First-principles data

r²SCAN run on ZrMnN2 (space group P3m1, No. 156) finished: cell volume (4 atoms) = 49.92 Å³, volume per atom = 12.48 Å³
OFR2 run on MnPt3 (space group P63/mmc) finished: volume of the conventional unit cell (Z = 2) = 118.1 Å³, volume per atom = 14.76 Å³